{"formula": "Mg7S2Se2Te3", "sg": "R3m", "case": "-2.25% biaxial strain in the (11-20) plane", "xc": "PET-OMAD-S (machine-learned potential)", "ΔE vs. the undeformed cell [meV per atom]": 5.639, "average of the two in-plane principal stresses (tension taken as positive) [GPa]": -1.409}